rhombohedral In2 N1 Sc2 (R3̄m) by r2SCAN -> modulus of rigidity 39.9 GPa, E 105 GPa, negative ratio of transverse to axial strain 0.31, density ρ 5.83 g/cm3, hydrostatic bulk modulus 90.7 GPa, universal elastic anisotropy (AU) 2.9
monoclinic Al1 Cu16 La15 O48 (Cm) by r2SCAN+U -> modulus of rigidity 75 GPa, E 194 GPa